DFT results

Within r2SCAN, orthorhombic CaYO(BO3) [Pnma, orthorhombic] is found to have a conventional cell volume of 359.0 Å³ and a number of atoms in the cell of 28.
cubic Ba2MgSeO6 [Fm-3m, cubic] was studied in r²SCAN+rVV10, where its unit cell volume (Z = 4) equals 500.0 Å³.
bcc K was studied in HSE06+D3, where its unit-cell volume (2 atoms) equals 136.8 Å³.
Ti4Ta3MoC6 [P1] was studied in PET-MAD-S 1.6 (machine-learned potential), where its volume of the conventional unit cell (14 atoms) equals 167.4 Å³.
monoclinic Zn3CdSSe2Te [Pm, monoclinic] was studied in r2SCAN, where its volume of the conventional unit cell equals 198.5 Å³ and its number of formula units Z equals 1.
Within r²SCAN+rVV10, EuZnIn12Se7S7 [P3] is found to have a unit cell volume of 865.8 Å³ and a number of atoms in the cell of 28.
Within PBEsol, trigonal IrCo4Ag3 [P3m1, trigonal] is found to have a unit cell volume (8 atoms) of 106.6 Å³.
orthorhombic RbKTeSe2 [Cmc21, orthorhombic] was studied in r2SCAN, where its unit cell volume equals 686.8 Å³ and its number of atoms in the cell equals 20.
Within r2SCAN, LaTiGe3 [P63/mmc] is found to have a unit cell volume of 204.3 Å³, a number of atoms in the cell of 10 and a volume per atom of 20.43 Å³.
Within r²SCAN+SOC, rock-salt ScS [Fm-3m, cubic] is found to have a unit cell volume (Z = 4) of 141.4 Å³.
Within SevenNet-0 (machine-learned potential), cubic TiRuAl2 [F-43m, cubic] is found to have a conventional cell volume (Z = 4) of 235.8 Å³.
tetragonal Ag2InAlSe4 [I-4, tetragonal] was studied in r2SCAN, where its unit-cell volume (16 atoms) equals 421.0 Å³.
Within rVV10, trigonal GeTe [P3m1, trigonal] is found to have a volume of the conventional unit cell (2 atoms) of 64.35 Å³.
Within r²SCAN+SOC, rhombohedral RuGe [R-3m, rhombohedral] is found to have a cell volume V (hexagonal axes) of 192.3 Å³ and a number of atoms in the cell of 12.
Within SCAN, cubic BaNbO3 is found to have a cell volume V of 70.10 Å³, a number of atoms in the cell of 5 and a volume per atom of 14.02 Å³.
Within PBE, Na6GeS [P-6m2] is found to have a unit cell volume (8 atoms) of 208.3 Å³.
rhombohedral PbTl2GeTe2 [R3m, rhombohedral] was studied in PBE+D3(BJ), where its volume of the unit cell (hexagonal axes, 18 atoms) equals 638.6 Å³.
La5Ga4SnSb10 [P1] was studied in r²SCAN+rVV10, where its cell volume equals 1120 Å³ and its number of formula units Z equals 2.
Within LAK, tetragonal ordered Ga0.5In0.5N [P-4m2, tetragonal] is found to have a cell volume V (4 atoms) of 55.56 Å³.
tetragonal SrAl2 [P4/nmm, tetragonal] was studied in r2SCAN, where its unit cell volume (Z = 2) equals 157.6 Å³ and its volume per atom equals 26.27 Å³.
Within HSE06, orthorhombic Ba2As2O7 [Pnma, orthorhombic] is found to have a unit cell volume (Z = 4) of 795.5 Å³.
COS [R3m] was studied in HSE06+D3, where its unit cell volume (hexagonal axes, Z = 3) equals 194.3 Å³ and its volume per atom equals 21.59 Å³.
Within PET-MAD-S 1.6 (machine-learned potential), tetragonal Hf4RuN5 [I4/mmm, tetragonal] is found to have a volume of the unit cell of 227.2 Å³, a number of atoms in the cell of 20 and a volume per atom of 11.36 Å³.
Within PET-OMat-S (machine-learned potential), ThCr2Si2-type BaCo2As2 is found to have a unit cell volume of 199.9 Å³ and a number of formula units Z of 2.